| Formula | Symmetry | Functional | B0 [GPa] |
|---|---|---|---|
| Sc₄Au₃In | R3̄m | DFT (r2SCAN) | 103 |
| Sc₃Ru₂Ir | P3̄m1 | DFT (PBEsol) | 167 |
| AgMgGaTe₃ | Cm | DFT (r2SCAN) | 42 |
| Mg₆NbO₈ | Cmmm | DFT (r2SCAN) | 160 |
| Cd₂BeO₃ | Cmc2₁ | DFT (r2SCAN) | 138 |
| MnSnVF₆ | P3̄1c | r²SCAN+U | 69 |
| Ag₆Mo₁₀O₃₃ | P1̄ | DFT (r2SCAN) | 63 |
| LaYTi₂O₆ | Pmc2₁ | r²SCAN+U | 178 |